Simulation summary

PBEsol run on HgAl4As4S (space group R3m, #160), at the lattice parameters of HgGa4As4S finished: calculated direct band gap = 1.136 eV
r²SCAN+rVV10 run on Y4SnTe2Se (space group P2/m, #10) finished: optical reflectivity R at 450 nm = 32 %, optical reflectivity R at 550 nm = 32 %, optical reflectivity R at 633 nm = 31 %, optical reflectivity R at 650 nm = 31 %
r²SCAN + spin-orbit coupling run on AgHgSbSe2 (space group P2_1/m, #11) (remark: The undoped crystal's own electrons and holes change the coefficient by 10 μV/K or more up to 10¹⁸ per cm³ at 300 K, up to 10¹⁹ at 600 K and up to 10²⁰ at 900 K, and the second set's often at heavier doping and lower temperature too. Those values, of which some even have their sign reversed, hang on the gap, and on giving electrons and holes the same relaxation time. r2SCAN usually makes a gap too narrow. HSE06 gives these bands a gap of 0.33 eV) finished: 300 K conductivity-to-relaxation-time ratio (undoped) = 0.033 ×10¹⁸ per Ω m s, 600 K conductivity-to-relaxation-time ratio (undoped) = 1.0 ×10¹⁸ per Ω m s, 900 K conductivity-to-relaxation-time ratio (undoped) = 4.4 ×10¹⁸ per Ω m s
r2SCAN run on BaTeF6 (space group Fdd2, #43) finished: hole Fröhlich coupling constant = 14.6, average ħω_LO = 38 meV
r²SCAN + spin-orbit coupling run on Ti2Mn2Ir2GaGe (space group P-4m2, #115) finished: magnetocrystalline anisotropy constant = -6.25 MJ/m³, E_MAE = -2.2 meV per magnetic atom
r2SCAN run on Ce2BiCuS5 (space group Pnma) finished: magnitude of the Ce spin magnetic moment with spin-orbit coupling = 0.98 Bohr magnetons, net spin moment μS from a spin-orbit calculation = 1.98 μB per formula unit
r2SCAN run on (001) TiCuGe surface (space group Pnma, #62), Ge-terminated, with Ti beneath finished: work function Φ = 4.07 eV
r2SCAN run on LaAu6Si2 (space group P4/mmm, #123) finished: average DOS within approximately ±0.2 eV of the Fermi level = 0.367 states/eV per atom